[DFT (r2SCAN)] Sr8Al [I4/mmm]: ε2 at 3 eV excluding the intraband (Drude) term = 3.5, ε2 at 5 eV excluding the intraband (Drude) term = 1.5
[r2SCAN+rVV10] HgIn2ThBr6 [P1]: g(EF) = 0.025 per eV per atom
[r2SCAN+U] tavorite-type Fe(SO4)F [P-1, triclinic]: me* along [011] = 8.2 mₑ
[DFT (r2SCAN)] Cu10CoNi [I4/mmm, tetragonal]: softest optical mode frequency at q = 0 (negative if unstable) = 91.48 cm-1
[r2SCAN+U] La2CrSbO7 [Imma, orthorhombic]: effective density of states in the valence band at 300 K = 3.8e+19 cm⁻³, separation of the two highest valence bands in the VBM spin channel = 0.43 eV, energy distance to the opposite-spin VBM = 1.24 eV
[SOGGA] CaMgAl4 [F-43m], neutral Mg-on-Al antisite, 48-atom cell, from the pure elements (remark: doubtful): formation enthalpy = 0.2 eV
[r2SCAN+D3(BJ)] SnTeS4 [P-1, triclinic]: volume = 24 Å³/atom
[PET-OMat-S (machine-learned potential)] Cs3RbN6Cl2 [P4, tetragonal]: E_form = -0.8 eV/atom
[r2SCAN+rVV10 with HSE06 band edges] NiSi2(111) [Fm-3m]/ZnO(0001)A [P6_3mc] interface (remark: this method failed a lab check: a barrier's change between two metals on one substrate): φBn = -0.24 eV, φBp = 2.76 eV
[DFT (r2SCAN)] Cd2(SeO3)F2 [Pnma, orthorhombic]: energy above the hull (EAH) = 0.0 meV per atom, cohesive energy Ec = 3.52 eV/atom, crystal density = 5.39 g/cm^3
[r2SCAN with HSE06 band edges] Ba3SrO4 [Cmmm, orthorhombic], V_Ba, 2a site at (0, 0, 0) (remark: further charges may be stable): no. of unpaired e⁻ (charge -1) = 1, no. of unpaired e⁻ (charge -2) = 0.00
[DFT (r2SCAN)] PbInO(AsO4) [C2/c, monoclinic]: volume = 14 Å³/atom
[DFT (r2SCAN)] YbPd3B [Pm-3m, cubic]: first-neighbor distance r(Pd–B) = 2.14 angstrom, first-neighbor distance r(Yb–Pd) = 3.02 angstrom
[HSE06 + SOC] Ca3GaAs3 [Pnma, orthorhombic]: σaa/τ at zero doping and T = 600 K = 0.00027 ×10¹⁸ per Ω m s, σaa/τ at zero doping and T = 900 K = 0.011 ×10¹⁸ per Ω m s, undoped electrical conductivity over relaxation time along the b axis at 600 K = 0.0010 ×10¹⁸ per Ω m s, undoped electrical conductivity over relaxation time along the b axis at 900 K = 0.043 ×10¹⁸ per Ω m s, σc/τ (undoped, 600 K) = 0.00018 ×10¹⁸ per Ω m s, σc/τ (undoped, 900 K) = 0.0065 ×10¹⁸ per Ω m s
[r2SCAN + SOC] Y3Ag3TeS8 [R-3m], holes: 300 K Seebeck coefficient when doped to 1e+18 carriers per cubic centimeter = 554 μV K⁻¹, 300 K Seebeck coefficient when doped to 1e+19 carriers per cubic centimeter = 358 μV K⁻¹, 300 K Seebeck coefficient when doped to 1e+20 carriers per cubic centimeter = 176 μV K⁻¹, 300 K Seebeck coefficient when doped to 1e+21 carriers per cubic centimeter = 60 μV K⁻¹
[r2SCAN+rVV10 shifted to the HSE06 gap] Rb2HfI4Br2 [I4/mmm, tetragonal]: long-wavelength refractive index = 2.01, high-frequency dielectric constant ε∞ = 4.05, 589 nm refractive index = 2.12, optical anisotropy Δn in the long-wavelength limit = 0.054, refractive-index anisotropy at 589 nm = 0.078, Abbe value = 12
[DFT (r2SCAN)] Al3NPAs [Imm2], at 5 GPa: volume = 16 Å³/atom
[DFT (r2SCAN)] Au4In2SnBi [Fmmm]: Vzz(In) = -2.95 ×10²¹ V/m², EFG asymmetry (In) = 0.45, In quadrupolar coupling constant CQ (absolute value) = 55.0 MHz, max. NQR freq. (In) = 9.01 MHz, Vzz(Sn) = -7.63 ×10²¹ V/m², EFG asymmetry (Sn) = 0.73
[r2SCAN+rVV10] K2CaCuBr5 [Cmc2_1, orthorhombic]: energy above the hull (EAH) = 6 meV per atom, cohesive energy Ec = 3.47 eV/atom, crystal density = 3.67 g/cm^3
[r2SCAN+rVV10 and HSE06] C14H24FeKN8 [I4/m, tetragonal]: static dielectric constant = 4
[DFT-PBEsol] LaMnSi2 [Cmcm, orthorhombic]: theoretical band gap Eg = 0.0 eV
[hybrid DFT (HSE06)] FeAlW2O8 [P-1, triclinic]: max abs(m) in Fe atomic spheres = 3.87 Bohr magnetons, max abs(m) in W atomic spheres = 0.35 Bohr magnetons
[DFT (r2SCAN)] Pt6AuIn [P4/mmm]: bare intraband plasma frequency ħω_p = 5.74 eV, minimum Drude plasma frequency over polarization directions = 5.61 eV, energy of the lowest-lying plasmon = 23.83 eV, plasmonic FOM (−Re ε/Im ε) at 633 nm = 0.44, solar absorptance of an opaque sample = 29 %, daylight transmission at 10 nm thickness = 21 %
[r2SCAN with the coupling to phonons] MnP-type PdGe [Pnma, orthorhombic]: Sommerfeld coefficient γ (r2SCAN, SOC-corrected where applicable) = 1.59 mJ/(mol K²)